Crystal & Space group & Theory & Result \\
\hline
joséite-B (Bi$_{4}$Te$_{2}$S) & - & HSE06 with spin-orbit coupling & E$_{g}$ (HSE06+SOC) 0.00 eV; topologically nontrivial band gap calculated with HSE06 0.00 eV \\
Li$_{3}$Ir & Fm-3m & HSE06 with spin-orbit coupling & E$_{g}$ (HSE06+SOC) 0.15 eV \\